## Ca6Bi2AsP (P21/c)
r2SCAN+rVV10 results
mean Ca on-site force constant: 68 N/m
mean Bi on-site force constant: 60 N/m
mean As on-site force constant: 114 N/m
mean P on-site force constant: 116 N/m